YSc2S3 (Immm)
functional: r2SCAN
daylight through a 10 nm film: 76 %
width of hyperbolic range: 0.00 eV
mean interband ε2 from 800 to 2500 nm: 5.6

ordered Ba0.5Ca0.5PdP (P-3m1)
functional: r2SCAN
daylight through a 10 nm film: 55 %
width of hyperbolic range: 0.79 eV
mean interband ε2 from 800 to 2500 nm: 11

Rb8PaO6 (R-3)
functional: r2SCAN+rVV10
daylight through a 10 nm film: 86 %
width of hyperbolic range: 0.62 eV
mean interband ε2 from 800 to 2500 nm: 0.09